Formula  Space group  Theory  Remark  Result
ErPdBi  F-43m  PET-OMat-S (machine-learned potential)  -  cell volume V (Z = 4) 300.2 Å³; volume per atom 25.02 Å³
MnHfO₃  R-3, rhombohedral  DFT (r2SCAN)  -  cell volume V (hexagonal axes) 363.1 Å³; number of formula units Z 6
β-BaZn2As2  I4/mmm  DFT (PBEsol)  -  cell volume V (Z = 2) 221.3 Å³
ThTlTe₂Br  P2₁/m, monoclinic  PET-OMat-S (machine-learned potential)  -  cell volume V (Z = 2) 412.3 Å³
C8H16N2O6S  C2/c  r2SCAN+rVV10  -  cell volume V 1123 Å³; number of atoms in the cell 132
Li₈Mn₃Ge₄O₁₅  Cm, monoclinic  r2SCAN+U  -  cell volume V (Z = 2) 670.8 Å³; volume per atom 11.18 Å³
V₃O₄  I4₁/amd, tetragonal  r2SCAN+U  -  cell volume V 301.8 Å³; number of atoms in the cell 28
Ir₂PtNiSi₄  Pm, monoclinic  DFT (PBE)  -  cell volume V 114.1 Å³; number of formula units Z 1
Ag₂AlBO₄  I-4, tetragonal  DFT (PBEsol)  -  cell volume V (16 atoms) 172.0 Å³; volume per atom 10.75 Å³
Ga2V3S6  P-3m1  DFT (r2SCAN)  -  cell volume V 207.5 Å³; number of formula units Z 1; volume per atom 18.86 Å³
Mg8SeTe7  Pmm2  DFT (r2SCAN)  -  cell volume V 522.8 Å³; number of formula units Z 1; volume per atom 32.68 Å³
Ag₃PdNi  P2/m, monoclinic  DFT (r2SCAN)  doubtful  cell volume V 154.8 Å³; number of formula units Z 2
Sc₃CuGa₂  Cmcm, orthorhombic  DFT (r2SCAN)  -  cell volume V (24 atoms) 451.9 Å³
AgCu₂MnSe₄  Aem2, orthorhombic  MACE-MPA-0 (machine-learned potential)  -  cell volume V 740.9 Å³; number of formula units Z 4
InZnGa₆  P4/mmm, tetragonal  hybrid DFT (HSE06)  -  cell volume V (8 atoms) 153.4 Å³
Fe₄OsRh₃  Im-3m, cubic  DFT (r2SCAN)  -  cell volume V 215.2 Å³; number of atoms in the cell 16
C₂₀H₂₀AsF₆O₄S₁₂  P-1, triclinic  r2SCAN+rVV10  -  cell volume V 734.0 Å³; number of formula units Z 1
Ge₄O₃F₉  R3, rhombohedral  r2SCAN+rVV10  -  cell volume V (hexagonal axes) 614.9 Å³; number of formula units Z 3
RuGaF₆  R-3, rhombohedral  SevenNet-l3i5 (machine-learned potential)  -  cell volume V (hexagonal axes, Z = 3) 306.9 Å³
RaAcGaO4  I4mm  DFT (r2SCAN)  -  cell volume V (14 atoms) 213.8 Å³
SrCa₂Ag₂Zn  C2/m, monoclinic  r2SCAN+D3(BJ)  -  cell volume V 614.9 Å³; number of formula units Z 4; volume per atom 25.62 Å³
Cs₂SnPbI₆  P4/m, tetragonal  PET-OMAD-S (machine-learned potential)  -  cell volume V 459.0 Å³; number of atoms in the cell 10; volume per atom 45.90 Å³
cubic indium mononitride  -  DFT (LDA)  -  cell volume V (Z = 4) 119.8 Å³
La₈Bi₅Sb  I-4, tetragonal  r2SCAN+rVV10  -  cell volume V 950.0 Å³; number of formula units Z 2